First-principles data

With rev-vdW-DF2, we obtain for Ge₃TeSe₂ (space group P3m1) a volume of the conventional unit cell (Z = 1) of 147.0 Å³.

Calculations on SrAg₂SiSTe₃ (space group Cm) with HSE06 hybrid DFT yield a unit-cell volume of 478.3 Å³ and a number of formula units Z of 2.

With r2SCAN meta-GGA, we obtain for Zr₃Pt₂CuIn₂Sb (space group Amm2) a conventional cell volume (Z = 2) of 350.1 Å³.

Calculations on Bi₂FeAlO₆ (space group P4/mmm) with PET-OMat-S (machine-learned potential) yield a cell volume V of 111.0 Å³ and a number of atoms in the cell of 10.

With GGA-PBEsol, we obtain for FePt₅ (space group P4/mmm) a unit cell volume of 86.87 Å³, a number of atoms in the cell of 6 and a volume per atom of 14.48 Å³.

Calculations on Ag₂HgCl₂Br₂ (space group C2) with PET-OMAD-S+D3(BJ) (machine-learned potential) yield a unit-cell volume of 367.0 Å³ and a number of atoms in the cell of 14.

With r²SCAN+rVV10, we obtain for Eu₃Ga₂F₈ (space group I4/mmm) a unit cell volume of 412.1 Å³, a number of formula units Z of 2 and a volume per atom of 15.85 Å³.

With DFT-LDA, we obtain for cubic perovskite LiTaO₃ a cell volume of 59.81 Å³, a number of formula units Z of 1 and a volume per atom of 11.96 Å³.

With GGA-PBEsol, we obtain for PuB₆ (space group P4/mmm) a unit cell volume (Z = 1) of 67.70 Å³.

With r2SCAN meta-GGA, we obtain for Na4H3F (space group P4/mmm) a unit cell volume (8 atoms) of 105.2 Å³ and a volume per atom of 13.15 Å³.

Calculations on NaCl-type BaO with r²SCAN0 yield a cell volume V of 168.2 Å³ and a number of formula units Z of 4.

Calculations on FeCoPt2 (space group Fm-3m) with PET-OMat-S (machine-learned potential) (remark: not the ground state) yield a volume of the unit cell (Z = 4) of 221.5 Å³.